[vdW-DF3-opt2] monoclinic magnesium hydroxyfluoride (Mg(OH)F) (No. 11): total spin moment per formula unit = 0.00 μB